ordered Hf₀.₅Zr₀.₅AuGa (P6̄m2, #187) | DFT (r2SCAN) | plasma frequency: 2.47 eV | root-mean-square Fermi velocity: 3.57 ×10⁵ m/s | ρ·λ: 36.9 ×10⁻¹⁶ Ω m² | ħω_p,min: 2.12 eV | largest principal plasma frequency: 2.63 eV | ρλ product along the best axis: 33.8 ×10⁻¹⁶ Ω m²
ZrNbCu (P4/nmm, #129) | DFT (r2SCAN) | plasma frequency: 5.09 eV | root-mean-square Fermi velocity: 4.58 ×10⁵ m/s | ρ·λ: 9.17 ×10⁻¹⁶ Ω m² | ħω_p,min: 3.52 eV | largest principal plasma frequency: 5.71 eV | ρλ product along the best axis: 7.28 ×10⁻¹⁶ Ω m²